Simulation summary

Crystal	Theory	Remark	Vibrational entropy at 300 K [k_B per atom]	Zero-point energy [meV/atom]
amorphous Te-Sb (47 at.% Sb, balance Te)	r²SCAN+rVV10	a learned potential made the glass	6.10	16.8
amorphous Si21.5O54.8Na23.7	r²SCAN+rVV10	a learned potential made the glass; the cells have voids	2.29	82.9
amorphous Zn-Hf-Sn-O (cation ratio Zn:Hf:Sn = 74:15:11)	r²SCAN+rVV10	a learned potential made the glass	2.72	60.3
amorphous Hf70Al22Zr8 oxide	r²SCAN+rVV10	a learned potential made the glass	2.25	72.2
amorphous Ti-Al-O (cation ratio Ti:Al = 82:18)	r²SCAN+rVV10	a learned potential made the glass	1.95	77.5
amorphous Si-K-O (cation ratio Si:K = 79:21)	r²SCAN+rVV10	a learned potential made the glass	2.01	96.4
amorphous Si0.117C0.883:H (40 at.% H, 1.927 g/cm3)	r²SCAN+rVV10	a learned potential made the glass	0.791	212
amorphous Ta74Ge17Ti9 oxide	r²SCAN+rVV10	a learned potential made the glass	2.41	73.2
amorphous Ni-Ti-Ta-N (12 at.% Ti, 11 at.% Ta and 9 at.% N, balance Ni)	DFT (r2SCAN)	a learned potential made the glass	3.52	40.3
amorphous As44Ge20Se36	r²SCAN+rVV10	a learned potential made the glass	4.69	28.4
amorphous SiC1.778 (2.043 g/cm3)	r²SCAN+rVV10	a learned potential made the glass	1.36	115
amorphous Se-In-Ge-As (20 at.% In, 10 at.% Ge and 6 at.% As, balance Se)	r²SCAN+rVV10	a learned potential made the glass	4.98	25.5
amorphous Zn36Ga33W17In14 oxide	r²SCAN+rVV10	a learned potential made the glass	2.65	66.8
amorphous Si67B33 oxynitride with 18% N	r²SCAN+rVV10	a learned potential made the glass	1.54	114
amorphous Al-Si-Ca-O (cation ratio Al:Si:Ca = 69:23:8)	r²SCAN+rVV10	a learned potential made the glass	1.66	92.7
amorphous Zr80Hf20 oxide	r²SCAN+rVV10	a learned potential made the glass	2.31	67.8
amorphous Si50B40P10 oxide	r²SCAN+rVV10	a learned potential made the glass	1.67	114
amorphous Fe87B13	DFT (r2SCAN)	a learned potential made the glass	3.18	45.0
amorphous Fe-B-Hf (25 at.% B and 18 at.% Hf, balance Fe)	DFT (r2SCAN)	a learned potential made the glass	3.18	48.1
amorphous Zr21.2Hf15.3O44.4N19	r²SCAN+rVV10	a learned potential made the glass	2.35	68.1
amorphous Sn-Ga-Zn-Si-O (cation ratio Sn:Ga:Zn:Si = 34:28:26:12)	r²SCAN+rVV10	a learned potential made the glass	2.37	72.0
amorphous Ge25Sb25Se50	r²SCAN+rVV10	a learned potential made the glass	5.10	24.4
amorphous Sb-Te-Se (35 at.% Te and 17 at.% Se, balance Sb)	r²SCAN+rVV10	a learned potential made the glass	5.89	18.1
amorphous Se-Sb-Te (30 at.% Sb and 24 at.% Te, balance Se)	r²SCAN+rVV10	a learned potential made the glass	5.66	20.0
amorphous Ge-Si-Te-Se (23 at.% Si, 20 at.% Te and 13 at.% Se, balance Ge)	r²SCAN+rVV10	a learned potential made the glass	4.28	33.8
amorphous Zr-N (37 at.% N, balance Zr)	DFT (r2SCAN)	a learned potential made the glass; some cells are partly ordered	2.95	51.1
amorphous Si-O (8 at.% O, balance Si, 2.261 g/cm3)	r²SCAN+rVV10	a learned potential made the glass	2.43	62.0
amorphous La-Ta-Al-Hf-O (cation ratio La:Ta:Al:Hf = 53:27:15:5)	r²SCAN+rVV10	a learned potential made the glass	2.72	63.3
amorphous Al52Lu21Hf18Si9 oxide	r²SCAN+rVV10	a learned potential made the glass	2.03	81.1
amorphous Si-Ca-Ba-O (cation ratio Si:Ca:Ba = 57:24:19)	r²SCAN+rVV10	a learned potential made the glass	2.24	85.2
amorphous Ge59Ta31Zr5Te5 oxide	r²SCAN+rVV10	a learned potential made the glass	2.36	75.6
amorphous Sb34Ge32Te34	r²SCAN+rVV10	a learned potential made the glass	5.50	21.0